First-principles data

Calculations on orthorhombic KLiThS3 (Cmcm) with r2SCAN+rVV10 shifted to the HSE06 gap yield an index of refraction for a-polarized light (589 nm) of 2.36, a real part of the refractive index for E ∥ b at 589 nm of 2.16 and a refractive index n_c at 589 nm of 2.30. With r2SCAN+rVV10 shifted to the HSE06 gap, we obtain for YCl3 (C2/m) a RI (λ = 589 nm, ⊥ ab plane) of 1.73, an index of refraction for a-polarized light (589 nm) of 1.76 and a real part of the refractive index for E ∥ b at 589 nm of 1.77. Calculations on monoclinic C11H11ClN2O4 (P2_1) with r2SCAN+rVV10 shifted to the HSE06 gap yield a n (λ = 589 nm, E at 22° to a) of 1.66, a real part of the refractive index for E ∥ b at 589 nm of 1.71 and a refractive index at 18° from [001] at a wavelength of 589 nm of 1.87. With r2SCAN+U shifted to the HSE06 gap, we obtain for monoclinic SrTiF5 (P2_1/c) a refractive index at 18° from [001] at a wavelength of 589 nm of 1.52, a real part of the refractive index for E ∥ b at 589 nm of 1.52 and a n (λ = 589 nm, E at 13° to a) of 1.55.